Within r2SCAN+SOC, n-type carriers in Ag4SiO4 [P42/n] (remark: The undoped crystal's own electrons and holes change the coefficient by 10 μV/K or more up to 10¹⁸ per cm³ at 900 K, and the second set's often at heavier doping and lower temperature too. Those values hang on the gap, and on giving electrons and holes the same relaxation time. r2SCAN usually makes a gap too narrow. HSE06 gives these bands a gap of 1.84 eV) is found to have a Seebeck coefficient at 900 K (doping 1e+18 per cm³) of -504 μV/K, a Seebeck coefficient at 900 K (doping 1e+19 per cm³) of -418 μV/K, a Seebeck coefficient at 900 K (doping 1e+20 per cm³) of -228 μV/K and a Seebeck coefficient at 900 K (doping 1e+21 per cm³) of -75 μV/K.
Within DFT (r2SCAN), ScNi2B4 [Immm] is found to have an interband ε2 (3 eV) of 13 and an interband ε2 (5 eV) of 9.1.